crystal; symmetry; functional; result
Ca; Im-3m; PET-OMAD-S (machine-learned potential); "unit cell volume 80.10 Å³; number of atoms in the cell 2; volume per atom 40.05 Å³"
Ti8NiCd3; P4/mmm, No. 123; DFT (r2SCAN); "cell volume (Z = 1) 207.7 Å³; volume per atom 17.31 Å³"